DFT results

Compound; Space group; Case; Theory; Remark; Result
RbCeFeS₃; Cmcm; -; HSE06; -; theoretical E_gap 1.17 eV
ScNb4Ru5; P4/mmm; -; r2SCAN; -; "ε′(633 nm) 13; ε″(633 nm) 24"
Fr2Li2HfTe4; C222; -; r²SCAN+rVV10; -; "a-axis electron effective mass 0.70 m₀; c-axis electron effective mass 0.97 m₀; effective electron mass in the b direction 2.9 m₀"
Tl3Cu2PdBr8; P-3m1; -; r²SCAN+U+rVV10; -; "ρλ product along the least favorable axis 704 ×10⁻¹⁶ Ω m²; spin polarization P of the electric current 16 %"
YSc2Au6; C2/m; -; r2SCAN; -; "average Bader volume per Y atom 13.6 Å3; average Bader volume per Sc atom 10.7 Å3; average Bader volume per Au atom 23.2 Å3"
ordered ZnS₀.₂₅Se₀.₇₅; Cm; V(Zn)[0] defect (site 2 of 4), 32-atom simulation cell; HSE06; -; "theoretical largest gap near EF 2.499 eV; theoretical E_LUMO − E_HOMO 0.000 eV"
AcMnO₂S; Cmcm; -; r2SCAN; -; "hole effective mass along c 1.8 m₀; hole effective mass along the b axis 3.0 m₀; hole mass along the a-axis 12 m₀"
ZrAl₈C₇; R3̄m; -; r²SCAN+SOC; The undoped crystal's own electrons and holes change the coefficient by 10 μV/K or more up to 10²⁰ per cm³ at 300 K, up to 10²¹ at 600 K and up to 10²¹ at 900 K, and the second set's often at heavier doping and lower temperature too. Those values, of which some even have their sign reversed, hang on the overlap, and on giving electrons and holes the same relaxation time. r2SCAN can close a real gap. HSE06 gives these bands a gap of 0.30 eV; "intrinsic Seebeck coefficient at 300 K with DOS scattering -123 μV K⁻¹; intrinsic Seebeck coefficient at 600 K with DOS scattering -119 μV K⁻¹; intrinsic Seebeck coefficient at 900 K with DOS scattering -114 μV K⁻¹"
TiTaC; R3m; -; PBEsol+DMFT; -; "max. long-lived d moment (PM state) 0.098 Bohr magnetons; largest instantaneous d-shell moment m_inst 1.558 Bohr magnetons"
Sb2Se2Te; R3m; Ge substituting for Se (6-fold site), 1 in 14; rVV10; -; energy of substitution 1.86 eV
Au(111) on a lithium niobate-type LiTaO₃(101̄0) substrate; -; -; r²SCAN+rVV10 with HSE06 band edges; -; n-type Schottky barrier height 2.39 eV
Ag₂Au₆Ga; Immm; -; r2SCAN; -; cell volume per atom 19.7 A^3/atom
Nd₃P₂Te; P3̄m1; -; r2SCAN; -; "elastic shear modulus 48 GPa; Young modulus 119 GPa"
ErCo(CN)₆·4H₂O; Cmcm; -; r²SCAN+rVV10 shifted to the HSE06 gap; -; "RI at 589 nm (along a) 1.67; refractive index nb at 589 nm 1.66; refractive index along the c axis at 589 nm 1.66"
TiVRh; P2/c; at 10 GPa; TM; -; theoretical E_gap 0.00 eV
CaPdZn₂Si; Imm2; -; r2SCAN; -; ρλ product along the least favorable axis 12.4 ×10⁻¹⁶ Ω m²